Simulation summary

rhombohedral Li2MnNi4In3 (space group R3m) by r2SCAN → cell volume (hexagonal axes, 30 atoms) 426.9 Å³